{"compound": "Ti₂Pt₃S₅Se₅", "space_group": "No. 156", "system": "neutral S_Ti defect (next to 6 S), supercell of 45 atoms", "method": "r2SCAN+D3(BJ)", "D(E) averaged from about 0.4 eV below to about 0.4 eV above EF [states/eV per atom]": 0.212}